| crystal | space group | method | remark | result |
|---|---|---|---|---|
| InTaF6 | R-3 | r2SCAN+rVV10 | - | unit cell volume (hexagonal axes, 24 atoms) 371.5 Å³ |
| Bi₂CoTe₅ (bismuth cobalt telluride) | No. 147 | r2SCAN+rVV10 | - | unit cell volume 1008 Å³; number of atoms in the cell 32; volume per atom 31.51 Å³ |
| NiPdIn2 | Pmm2 | SevenNet-0 (machine-learned potential) | - | conventional cell volume 201.3 Å³; number of atoms in the cell 12 |
| AlSb | Cmcm | DFT-PBEsol | - | unit cell volume (Z = 4) 183.4 Å³ |
| CdZn5Se6 | P-4m2 | AM05 | - | volume of the conventional unit cell 289.9 Å³; number of formula units Z 1; volume per atom 24.16 Å³ |
| Ba₂Mg₂As₂O | No. 139 | DFT-HSE06 | - | volume of the conventional unit cell (Z = 2) 331.3 Å³; volume per atom 23.66 Å³ |
| CuH | P63mc | RPBE | - | cell volume V 33.56 Å³; number of formula units Z 2 |
| Nb₄Ta₃Mo₂ intermetallic | No. 164 | DFT-HSE06 | - | cell volume (Z = 1) 155.3 Å³ |
| TaNbSe₅ (tantalum niobium selenide) | No. 31 | DFT-PBE | - | unit cell volume (Z = 2) 518.8 Å³ |
| Ga₅Al₂P₄Sb₃ | No. 160 | DFT-r2SCAN | - | unit-cell volume (hexagonal axes) 1006 Å³; number of atoms in the cell 42 |
| AsSeF | No. 31 | r2SCAN+rVV10 | - | conventional cell volume (Z = 6) 416.0 Å³; volume per atom 23.11 Å³ |
| NaAg2Bi3S6 | C2/m | DFT-r2SCAN | - | cell volume V (24 atoms) 546.2 Å³; volume per atom 22.76 Å³ |
| PdPt3S8 | R-3m | r2SCAN+rVV10 | - | cell volume (hexagonal axes) 711.7 Å³; number of formula units Z 3 |
| FePt3 | Pmmm | DFT-PBE | - | unit cell volume 59.66 Å³; number of formula units Z 1 |
| Ta₂Pt₂AlIn intermetallic | No. 115 | DFT (LDA) | - | cell volume V 111.2 Å³; number of formula units Z 1 |
| Y₃VO₇ (yttrium vanadium oxide) | No. 20 | PBE+U | - | conventional cell volume 570.7 Å³; number of atoms in the cell 44 |
| TiIrPtZn intermetallic | No. 119 | DFT-r2SCAN | - | conventional cell volume (Z = 2) 115.1 Å³ |
| RbLiPbCl6 | P312 | r2SCAN+rVV10 | - | volume of the conventional unit cell (9 atoms) 269.8 Å³ |
| Ir2Ni | I4/mmm | DFT-PBEsol | - | cell volume V (Z = 2) 77.60 Å³ |
| Ba₄MgIn intermetallic | No. 123 | DFT-r2SCAN | - | unit-cell volume 295.3 Å³; number of atoms in the cell 6 |
| CdSrCa3O5 | Cm | DFT-r2SCAN | - | unit cell volume 287.7 Å³; number of formula units Z 2 |
| RbVTe₂ (rubidium vanadium telluride) | No. 166 | DFT-PBE | - | cell volume V (hexagonal axes, 12 atoms) 376.9 Å³ |
| CsF (cesium fluoride) | No. 216 | PBE+SOC | - | conventional cell volume 286.3 Å³; number of formula units Z 4 |
| RbK3Ta4O12 | P4/mmm | DFT-r2SCAN | - | unit cell volume (20 atoms) 256.6 Å³ |
| zinc-blende GaSb | - | r2SCAN+D4 | - | unit cell volume (8 atoms) 227.6 Å³ |
| VCu2Zn | P4/mmm | DFT-PBEsol | - | unit-cell volume (4 atoms) 48.77 Å³; volume per atom 12.19 Å³ |
| Ti₅Zr intermetallic | No. 189 | DFT-PBEsol | - | unit-cell volume 106.2 Å³; number of atoms in the cell 6 |
| KMnTa2O7 | Pmc21 | PBE+U | - | cell volume 300.7 Å³; number of formula units Z 2; volume per atom 13.67 Å³ |
| ZrGeO₄ | No. 119 | rigid-ion Morse (force field) | doubtful: it relaxed to a cell whose proportions differ from the given one's by over 8% | unit cell volume 147.9 Å³; number of formula units Z 2 |
| In3GaP4 | P-43m | DFT-r2SCAN | - | volume of the unit cell (8 atoms) 194.3 Å³ |
| CoRuS₂ (cobalt ruthenium sulfide) | No. 115 | r2SCAN+rVV10 | - | unit cell volume 67.24 Å³; number of formula units Z 1 |
| BaSc2Zn2 | Cmmm | PET-OMat-S (machine-learned potential) | - | cell volume V 270.3 Å³; number of formula units Z 2; volume per atom 27.03 Å³ |